{"formula": "K4Br3Cl", "sg": "Imm2", "xc": "GGA-PBEsol", "electron effective mass m* [m0]": 0.47}
{"formula": "C16H13BrO2S", "sg": "P-1", "xc": "r2SCAN+rVV10", "Br NQCC (absolute value) [MHz]": 550, "highest ν_NQR(Br) [MHz]": 276}